VFeRuSi (F4̄3m)
functional: r2SCAN meta-GGA
shear elastic modulus: 88.0 GPa
E-modulus: 234 GPa
Poisson coefficient: 0.33
ρ: 8.04 g/cm3
bulk modulus: 226 GPa
universal elastic anisotropy (AU): 0.91

Mg₂In₃Bi (P1̄)
functional: r2SCAN meta-GGA
n(In 5s) per atom summed over filled states: 1.3
occupied In 5s band centre relative to EF: -5.05 eV
n(In 5p) per atom summed over filled states: 2.1
occupied In 5p band centre relative to EF: -3.07 eV
n(Bi 6s) per atom summed over filled states: 1.9
occupied Bi 6s band centre relative to EF: -11.14 eV

amorphous La93Ti7 oxide
functional: r2SCAN with HSE06's shift
remark: a learned potential made the glass
calculated band gap energy by the Tauc method: 4.774 eV
n(633 nm): 2.076

TaCoGe (Pnma)
functional: r2SCAN+SOC
remark: The undoped crystal's own electrons and holes change the coefficient by 10 μV/K or more up to 10²¹ per cm³ at 300 K, up to 10²¹ at 600 K and up to 10²¹ at 900 K, and the second set's often at heavier doping and lower temperature too. Those values, of which some even have their sign reversed, hang on the overlap, and on giving electrons and holes the same relaxation time. HSE06 gives these bands no gap
intrinsic thermopower at room temperature with a scattering rate proportional to the density of states: -47 μV/K
intrinsic thermopower at 600 K with a scattering rate proportional to the density of states: -46 μV/K
intrinsic thermopower at 900 K with a scattering rate proportional to the density of states: -33 μV/K

Ca₁₂MgZn₅ (Immm)
functional: r2SCAN meta-GGA
mean atoms-in-molecules (AIM) basin volume for Ca: 20.8 Å^3
mean atoms-in-molecules (AIM) basin volume for Mg: 73.5 Å^3
mean atoms-in-molecules (AIM) basin volume for Zn: 50.8 Å^3

Y₂TaIr₄Ga₃ (P4̄m2)
functional: r2SCAN meta-GGA
DOS at EF with SOC: 0.55 per eV per atom

CsYH4 (P4/mbm)
functional: an estimate of Ce³⁺'s light (r2SCAN+U ΔSCF and a learned potential's force constants)
remark: in a strongly distorted host
estimated Ce³⁺ Stokes shift: 0.45 eV
estimated spectral width of each of the two luminescence bands of trivalent cerium at room temperature: 366 meV

film of R3̄c Ba₃W₂O₉(112̄0) on P4₂/ncm AuBr(001)
functional: r2SCAN+rVV10 with HSE06 band edges
Ev(Ba₃W₂O₉) - Ev(AuBr): 0.0880 eV
Ec(Ba₃W₂O₉) - Ec(AuBr): 2.51 eV

matlockite-type lanthanum oxide chloride, at 600 kelvin
functional: r2SCAN meta-GGA
lattice thermal conductivity (kL): 2.6 W/m-K
κ_lat without phonon-isotope scattering: 2.6 W/m-K
polycrystalline lattice thermal conductivity (100 nm grain size): 2.3 W/m-K
lattice thermal diffusivity (D_lat): 1.3 mm²/s
isochoric heat capacity Cv: 2.04 MJ/(m³ K)
anharmonic phonon linewidth as a percentage of phonon frequency (weighted by heat capacity): 4.4

HfC (hafnium(IV) carbide) (P6₃/mmc)
functional: r2SCAN meta-GGA
ρ: 12.67 g/cm3
cohesive energy: 7.95 eV per atom
electronic density of states at the Fermi level N(EF): 0.15 per eV per atom
expt.: HfC (NaCl type, Fm-3m): cohesive energy = 8.225 eV per atom; HfC (cubic, Fm-3m): density = 12.3 g/cm³ (293 K)

ZnPSeS₂ (C2/m)
functional: r2SCAN+rVV10
average phonon frequency of the Zn atoms: 102 cm-1
average phonon frequency of the P atoms: 402 cm-1
average phonon frequency of the Se atoms: 147 cm-1
average phonon frequency of the S atoms: 246 cm-1

CuHg₂AlSe₄ (I4̄), antisite Cu on the Hg sublattice (CuHg), 2b site (0, 0, 0.5), under growth conditions most favorable to the defect
functional: r2SCAN+rVV10 with HSE06 band edges
defect formation energy at the valence band maximum (q = 0): 0.61 eV
defect formation energy at the valence band maximum (q = -1): 0.71 eV

HgTe (mercury(II) telluride) (P4₂/mnm), under biaxial strain of +1.5% in the (001) plane, other dimensions fixed
functional: Stillinger-Weber (force field)
lowest optical phonon frequency at Γ (imaginary shown as negative): 19.26 cm-1

Ce₄CNH₂ (P2/m)
functional: r2SCAN meta-GGA
Drude plasma energy ħΩ_p: 1.07 eV
root mean square (RMS) electron velocity on the Fermi surface: 0.88 ×10⁵ m/s
ρλ: 43.8 ×10⁻¹⁶ Ω m²
plasma frequency along the direction where it is lowest: 0.66 eV
plasma frequency along the direction where it is highest: 1.24 eV
ρλ product along the best axis: 34.7 ×10⁻¹⁶ Ω m²

beta-gallia (C2/m), native O interstitial complexed with a native O interstitial (Oᵢ–Oᵢ)
functional: HSE06 hybrid DFT
remark: O_i–O_i(-4) may not be converged
total magnetization for charge state q = -4: 0 Bohr magnetons

Ag2PdAuSn2 (P4/nmm)
functional: rMS-RPBEl
remark: doubtful: it includes the strain energy of another functional's geometry
formation energy: -0.21 eV per atom

C₁₄H₁₄CuN₈O₁₂ (P1̄)
functional: r2SCAN+rVV10
θCW: -0.13 K

Ag4ZnAl7 (P-3m1)
functional: r2SCAN meta-GGA
remark: metallic, and in good metals electrons carry most of the heat
ratio of bulk to shear moduli (K/G): 2.57
longitudinal sound velocity vL: 5.04 km s⁻¹
sound velocity vT (shear mode): 2.55 km s⁻¹
Debye-averaged speed of sound: 2.86 km s⁻¹
characteristic Debye temperature Θ: 336 K
minimum lattice thermal conductivity: 0.88 W/m-K

Mg₃VO₄ (P2/c)
functional: r2SCAN+U
highest spin moment in any atom-centred sphere: 2.20 Bohr magnetons

AlGeTe (R3̄m)
functional: HSE06+SOC
Seebeck coefficient Sa of the undoped material at 600 K: -882 μV/K
Seebeck coefficient Sa of the undoped material at 900 K: -580 μV/K
Seebeck tensor component Scc at 600 K without doping: 603 μV/K
Seebeck tensor component Scc at 900 K without doping: 379 μV/K

ZrPdAs (Pmmn)
functional: r2SCAN meta-GGA
intensity reflection coefficient at 450 nm: 45 %
intensity reflection coefficient at 550 nm: 47 %
intensity reflection coefficient at 633 nm: 48 %
intensity reflection coefficient at 650 nm: 48 %

DyErO₂S (P3m1)
functional: r2SCAN meta-GGA
density of states effective mass for electrons: 1.0 m₀
effective density of states in the conduction band at room temperature: 2.7e+19 cm⁻³
energy offset of the second conduction band from the first: 2.27 eV
hole effective mass: 1.1 m₀
density-of-states mass md* for holes: 2.8 m₀
effective valence band density of states (300 K): 1.2e+20 cm⁻³

LaYIr4Si4 (P4/mmm)
functional: r2SCAN meta-GGA
mean ε2 over 800–2500 nm (interband only, no Drude term): 25

CaF2 (Fm-3m), La on Ca's site next to Na on Ca's site
functional: HSE06 hybrid DFT
remark: the host may rearrange around La_Ca–Na_Ca(-2); the host may rearrange around La_Ca(-1)
Eb (La_{Ca}[1-] + Na_{Ca}[1-] ⇌ (La_{Ca}-Na_{Ca})[2-], positive = bound): -0.26 eV